Q: What does r²SCAN+SOC give for Cd3HgPt4 in #139?
A: The unit-cell volume is 273.5 Å³ and the number of atoms in the cell is 16.

Q: What does DFT-LDA give for NbO6Pb2Sc in #38?
A: The volume of the unit cell is 266.2 Å³, the number of formula units Z is 2 and the volume per atom is 13.31 Å³.

Task: estimate the PET-MAD-S 1.6 (machine-learned potential) result for ScB12 in Fm-3m.
Answer: unit cell volume (Z = 4) 405.0 Å³

Q: What does r2SCAN meta-GGA give for Au2CsIn2 in #139?
A: The cell volume V is 283.5 Å³ and the number of atoms in the cell is 10.

Task: estimate the r2SCAN meta-GGA result for AuHf3In2 in #123.
Answer: unit-cell volume 123.3 Å³ and number of formula units Z 1

Q: What does r2SCAN meta-GGA give for PdPt3V2 in #25?
A: The unit cell volume (Z = 1) is 85.94 Å³ and the volume per atom is 14.32 Å³.

Task: estimate the MACE-MPA-0 (machine-learned potential) result for Hf2FeNi6 in C2/m.
Answer: cell volume 234.3 Å³ and number of formula units Z 2

Task: estimate the BEEF-vdW result for AgZn2GaS2Se2 in Cm.
Answer: unit cell volume (Z = 2) 376.2 Å³

Q: What does HSE06 hybrid DFT give for RuY4Zn3 in #123?
A: The cell volume V is 177.4 Å³, the number of formula units Z is 1 and the volume per atom is 22.18 Å³.

Q: What does PET-OMAD-S (machine-learned potential) give for NbMoSiGe in Pmm2?
A: The unit cell volume (8 atoms) is 126.0 Å³.

Task: estimate the r2SCAN meta-GGA result for half-Heusler MnPdSb in F-43m.
Answer: unit-cell volume (12 atoms) 239.0 Å³

Task: estimate the PET-OMat-S (machine-learned potential) result for AgO6Ta2 in #2.
Answer: conventional cell volume 124.3 Å³ and number of atoms in the cell 9